{"formula": "Na2CdO2", "sg": "Pbcn", "xc": "GW (G₀W₀@r2SCAN)", "computed E_gap [eV]": 2.89}
{"formula": "O6TeW", "sg": "P312, #149", "xc": "r²SCAN", "computed E_gap [eV]": 2.50}
{"formula": "Cl4PtTl2", "sg": "P4/mmm, #123", "xc": "HSE", "computed E_gap [eV]": 2.38}
{"formula": "HfZr3O8", "sg": "P-4m2", "xc": "GGA-PBE", "computed E_gap [eV]": 4.12}
{"formula": "AcCl3 (actinium(III) chloride)", "sg": "P63/m, #176", "xc": "HSE", "computed E_gap [eV]": 6.37}
{"formula": "CsAu3S2", "sg": "P-3m1", "xc": "r2SCAN+rVV10", "computed E_gap [eV]": 2.10}
{"formula": "Au2ICl3", "sg": "P3112", "xc": "HSE", "computed E_gap [eV]": 1.93}
{"formula": "C4O11Ta2", "sg": "C2/m, #12", "xc": "r2SCAN+rVV10", "computed E_gap [eV]": 2.81}